Simulation summary

r²SCAN gives W3Rh3Pt2 (space group Pmmm) an imaginary dielectric function ε2 (interband only) at 3 eV of 24 and an imaginary dielectric function ε2 (interband only) at 5 eV of 11.

r²SCAN predicts that Rh2InSn (space group P4/mmm, tetragonal) has an imaginary dielectric function ε2 (interband only) at 3 eV of 9.8 and an imaginary dielectric function ε2 (interband only) at 5 eV of 10.

r²SCAN gives BaSr2CaRh (space group P4/mmm, tetragonal) an imaginary dielectric function ε2 (interband only) at 0.5 eV of 40, an imaginary dielectric function ε2 (interband only) at 0.75 eV of 27, an imaginary dielectric function ε2 (interband only) at 1 eV of 19, an imaginary dielectric function ε2 (interband only) at 1.25 eV of 17, an imaginary dielectric function ε2 (interband only) at 1.5 eV of 12 and an imaginary dielectric function ε2 (interband only) at 2 eV of 11.

r²SCAN gives BaAg3As2 (space group C2/m, monoclinic) an imaginary dielectric function ε2 (interband only) at 3 eV of 12 and an imaginary dielectric function ε2 (interband only) at 5 eV of 8.0.